Calculated properties

indium aluminum sulfide (In3AlS6) [R3] / PBEsol+D3 / unit cell volume (hexagonal axes) 607.2 Å³ / number of formula units Z 3 / volume per atom 20.24 Å³
Sn2Pb2S3Se [Pmmm] / r²SCAN+SOC / unit cell volume 209.7 Å³ / number of formula units Z 1
NaS2F2 [C2/m] / DFT (LDA) / unit cell volume (Z = 2) 149.4 Å³
CeAg2In [P42/mmc] / PET-OMat-S (machine-learned potential) / unit cell volume 380.1 Å³ / number of formula units Z 4